Computed values

1. Cu3PS4 in Pmn2_1, Zn(Cu), site 2a at 0 0.15 0: r2SCAN with HSE06 band edges FWHM at 300 K of the luminescence from hole capture by a centre of charge 0 0.31 eV